Computed values

r2SCAN meta-GGA run on CaMg2Ni2 (I4/mmm) finished: reflectance (450 nm) = 65 %, reflectance (550 nm) = 63 %, reflectance (633 nm) = 64 %, reflectance (650 nm) = 64 %
r2SCAN meta-GGA run on Ba2Rh2Ir3B4 (Fmmm) finished: reflectance (450 nm) = 41 %, reflectance (550 nm) = 46 %, reflectance (633 nm) = 49 %, reflectance (650 nm) = 50 %
r2SCAN meta-GGA run on Ba2Ni2Au (Immm) finished: reflectance (450 nm) = 51 %, reflectance (550 nm) = 51 %, reflectance (633 nm) = 50 %, reflectance (650 nm) = 50 %
r2SCAN meta-GGA run on YAg2Zn3 (P6/mmm) finished: reflectance (450 nm) = 41 %, reflectance (550 nm) = 50 %, reflectance (633 nm) = 65 %, reflectance (650 nm) = 66 %
r2SCAN+rVV10 run on La8GeSe3S4 (R-3m) finished: reflectance (450 nm) = 22 %, reflectance (550 nm) = 22 %, reflectance (633 nm) = 29 %, reflectance (650 nm) = 31 %
r2SCAN meta-GGA run on WNi2Rh (Pnma) finished: reflectance (450 nm) = 64 %, reflectance (550 nm) = 62 %, reflectance (633 nm) = 60 %, reflectance (650 nm) = 60 %
r2SCAN meta-GGA run on Mn3B2 (P4/mbm) finished: reflectance (450 nm) = 51 %, reflectance (550 nm) = 59 %, reflectance (633 nm) = 63 %, reflectance (650 nm) = 63 %
r2SCAN meta-GGA run on SrPt3Ge (I4mm) finished: reflectance (450 nm) = 51 %, reflectance (550 nm) = 57 %, reflectance (633 nm) = 58 %, reflectance (650 nm) = 57 %
r2SCAN meta-GGA run on Ti5Si3N (P63/mcm) finished: reflectance (450 nm) = 50 %, reflectance (550 nm) = 50 %, reflectance (633 nm) = 52 %, reflectance (650 nm) = 52 %
r2SCAN meta-GGA run on Sr2Au3Sn (Imm2) finished: reflectance (450 nm) = 48 %, reflectance (550 nm) = 49 %, reflectance (633 nm) = 49 %, reflectance (650 nm) = 51 %
r2SCAN meta-GGA run on Sc5Co4Sn (P4/mmm) finished: reflectance (450 nm) = 52 %, reflectance (550 nm) = 48 %, reflectance (633 nm) = 47 %, reflectance (650 nm) = 48 %
r2SCAN meta-GGA run on ordered BaGa0.5Al3.5 (P-4m2) finished: reflectance (450 nm) = 65 %, reflectance (550 nm) = 61 %, reflectance (633 nm) = 60 %, reflectance (650 nm) = 59 %
r2SCAN meta-GGA run on Ni7Sb3 (C2/m) finished: reflectance (450 nm) = 45 %, reflectance (550 nm) = 54 %, reflectance (633 nm) = 59 %, reflectance (650 nm) = 60 %
r2SCAN meta-GGA run on BaCu2SnGe (P4/nmm) finished: reflectance (450 nm) = 40 %, reflectance (550 nm) = 43 %, reflectance (633 nm) = 52 %, reflectance (650 nm) = 53 %
r2SCAN meta-GGA run on CoPd (Cmmm) finished: reflectance (450 nm) = 60 %, reflectance (550 nm) = 62 %, reflectance (633 nm) = 62 %, reflectance (650 nm) = 63 %
r2SCAN+rVV10 run on Ba2Pd4BiSb3 (P-4m2) finished: reflectance (450 nm) = 27 %, reflectance (550 nm) = 41 %, reflectance (633 nm) = 59 %, reflectance (650 nm) = 60 %
r2SCAN meta-GGA run on ScNi3P2 (C2/m) finished: reflectance (450 nm) = 45 %, reflectance (550 nm) = 48 %, reflectance (633 nm) = 49 %, reflectance (650 nm) = 49 %
r2SCAN meta-GGA run on YB2C2 (P4/mbm) finished: reflectance (450 nm) = 20 %, reflectance (550 nm) = 21 %, reflectance (633 nm) = 43 %, reflectance (650 nm) = 46 %
r2SCAN meta-GGA run on YMg5Pt6 (P2/m) finished: reflectance (450 nm) = 56 %, reflectance (550 nm) = 63 %, reflectance (633 nm) = 64 %, reflectance (650 nm) = 64 %
r2SCAN meta-GGA run on Ti2MnNiIr2Ga2 (P-4m2) finished: reflectance (450 nm) = 52 %, reflectance (550 nm) = 51 %, reflectance (633 nm) = 52 %, reflectance (650 nm) = 53 %
r2SCAN meta-GGA run on PdAuAl (Cmcm) finished: reflectance (450 nm) = 37 %, reflectance (550 nm) = 66 %, reflectance (633 nm) = 80 %, reflectance (650 nm) = 81 %
r2SCAN meta-GGA run on ScPd2Ga2Sn (P-3m1) finished: reflectance (450 nm) = 51 %, reflectance (550 nm) = 60 %, reflectance (633 nm) = 62 %, reflectance (650 nm) = 63 %
r2SCAN meta-GGA run on Ca3Pd5Al2 (P4/mbm) finished: reflectance (450 nm) = 51 %, reflectance (550 nm) = 70 %, reflectance (633 nm) = 72 %, reflectance (650 nm) = 73 %
r2SCAN meta-GGA run on SrCa2Ag2Ge2 (R-3m) finished: reflectance (450 nm) = 53 %, reflectance (550 nm) = 52 %, reflectance (633 nm) = 46 %, reflectance (650 nm) = 44 %